Computed values

DFT-PBEsol run on Br₂Cl₂Cs₂Mg (I4/mmm) finished: volume of the unit cell = 455.4 Å³, number of atoms in the cell = 14
r2SCAN+U+rVV10 run on Cl₅FeOZn₂ (Pmm2) finished: volume of the unit cell (18 atoms) = 400.0 Å³